First-principles data

Compound  Symmetry  Theory  Polycrystalline shear modulus in the Voigt-Reuss-Hill approximation [GPa]  Polycrystalline Young's modulus (Hill) [GPa]  C11 [GPa]  C12 [GPa]  C13 [GPa]  C33 [GPa]
WMo₂  I4/mmm  EAM (force field)  132.9  347.3  490.9  203.1  204.3  493.2